First-principles data

At the r²SCAN+rVV10 level, SrB2S4 [R-3] shows a magnetic moment per formula unit of 0.00 μB.
At the DFT (r2SCAN) level, Co8In intermetallic [I4/mmm] shows a magnetic moment per formula unit of 13.98 μB.
At the r²SCAN+rVV10 level, TiTa6W5 [Immm] shows a magnetic moment per formula unit of 0.00 μB.
According to DFT (r2SCAN), V2CrNi intermetallic [Ama2] has a magnetic moment per formula unit of 0.73 μB.